Calculated properties

Cs2TlInBr4 (P2/m) was studied in HISS+SOC, where its theoretical minimum direct band gap equals 3.658 eV.